DFT results

At the HSE06 level, ZnGa2Se4 (Fd-3m) shows a unit cell volume (Z = 8) of 1229 Å³.

According to r2SCAN+U, Sr7BiW16O48 (P1) has a unit cell volume of 1029 Å³, a number of atoms in the cell of 72 and a volume per atom of 14.29 Å³.

According to PBE+D3(BJ), ZrSSe (P2/m) has a unit cell volume of 138.8 Å³, a number of formula units Z of 2 and a volume per atom of 23.14 Å³.

According to PET-MAD-S 1.6 (machine-learned potential), BrCs2I (P4/mmm) has a unit cell volume of 178.3 Å³ and a number of formula units Z of 1.

At the r2SCAN+U level, BaCuF6Fe (P212121) shows a unit cell volume of 524.2 Å³ and a number of atoms in the cell of 36.

At the GGA-PBEsol level, TiSiO4 (P2) shows a unit cell volume of 286.9 Å³ and a number of atoms in the cell of 18.

According to BEEF-vdW, Ca2In8Pd (P4/mmm) has a unit cell volume of 288.3 Å³ and a number of atoms in the cell of 11.

At the r²SCAN level, Cs2PdSe8 (I41/acd) shows a unit cell volume of 3066 Å³ and a number of formula units Z of 8.

According to r²SCAN, MgSc3Ir2 (P4/mmm) has a unit cell volume (Z = 1) of 116.3 Å³.

At the r²SCAN level, GaPtRhSiU (Cmme) shows a unit cell volume (Z = 4) of 357.8 Å³.

According to CHGNet 0.3.0 (machine-learned potential), Ge9Sn (Imm2) has a unit cell volume of 501.0 Å³ and a number of formula units Z of 2.

At the r2SCAN+U level, Gd4Mo4O11 (Pbam) shows a unit cell volume of 1031 Å³ and a number of formula units Z of 4.